Computed values

K6Mo2O9 in P-3m1, no. 164; r2SCAN; total magnetic moment: 0.00 μB/formula unit
PaOBr in C2/m, no. 12; r2SCAN+rVV10; magnetic moment per formula unit: 0.00 μB
MnIr2Al4 in R-3m, no. 166; r2SCAN; net magnetic moment per formula unit: 3.33 μB
perovskite YTiO3 in Pnma, no. 62; HSE06; total spin moment: 1.0 μB per formula unit
Co3Fe in Pm-3m, no. 221; LDA (VWN); total magnetic moment per formula unit: 6.93 μB
Sr2GeAs4 in I-42d, no. 122; r2SCAN+rVV10; total spin moment: 0.00 μB/formula unit
V2NbMoTe8 in Pmm2; HSE06 (remark: doubtful: the cells may be in different spin or electronic states, so their differences needn't come from the stated change); total spin moment: 3.20 μB per formula unit
B2 MnNi in Pm-3m; PBE+SOC; magnetic moment: 4.31 μB/formula unit
chromium monosilicide in P213, no. 198; PBEsol; magnetic moment: 0.00 μB per formula unit
Ba5Zr2P3 in P21/c, no. 14; r2SCAN; net moment per formula unit: 0.00 μB
La2TiN3 in Immm, no. 71; r2SCAN; net magnetic moment: 0.00 μB/formula unit
TmPt3 in Pm-3m; LAK (remark: 4f moments left out); net moment per formula unit: 0.00 μB
ZnMnGeO4 in Pnma, no. 62; r2SCANh; magnetic moment: 0.00 μB per formula unit
Li3IrMn2O6 in C2/m, no. 12; r2SCAN (remark: another spin order may be lower); magnetic moment: 7.99 μB/formula unit
VCl3 in R-3; r2SCAN; net moment: 2.0 μB/formula unit
PrHg2 in P6/mmm, no. 191; r2SCAN (remark: not the ground state); total spin moment: 2.78 μB per formula unit
copper iodide in Pbam, no. 55; r2SCAN+rVV10; magnetic moment per formula unit: 0.00 μB
Fe2Ga3 in P-3m1, no. 164; r2SCAN (remark: the magnetic order is undecided); net moment: 0.00 μB per formula unit
spinel Y2CdSe4 in Fd-3m, no. 227; r2SCAN; net moment: 0.00 μB per formula unit
Hg2CdSnF6 in Pnnm, no. 58; r2SCAN; magnetic moment: 0.00 μB/formula unit
YInO3 in P63cm; HSE06; total magnetic moment: 0.00 μB/formula unit
Co2Ni4Si3 in Amm2; r2SCAN; total spin moment: 0.00 μB per formula unit
MoS2Cl3 in P-1, no. 2; PBE; magnetic moment: 0.00 μB/formula unit
Sn9W4S23 in P3, no. 143; HSE06+D3; net magnetic moment per formula unit: 0.00 μB